Simulation summary

r²SCAN run on Y2NiSi3 [P6/mmm] finished: volume = 18 Å³/atom
r²SCAN run on tetragonal FePdP [P4/nmm] finished: volume = 13 Å³/atom
r²SCAN run on hexagonal YPdPb [P-62m] finished: volume = 23 Å³/atom
r2SCAN+D3(BJ) run on TiSn2S6 [P-31m] finished: volume = 22 Å³/atom